First-principles data

[DFT (r2SCAN)] α-Ca, under biaxial strain of -1.5% in the (001) plane: phonon-limited basal-plane resistivity at 300 K = 6.153 μΩ cm, phonon-limited electrical resistivity ρc at 300 K = 6.106 μΩ cm, mean free path of electrons at 300 K = 23.68 nm [experiment: unstrained Ca (Fm-3m): resistivity = 3.6 μΩ cm (273 K), resistivity = 3.43 μΩ cm (293 K)]
[r2SCAN+rVV10] K2Pb2Se3 in #199: volume = 30 Å³/atom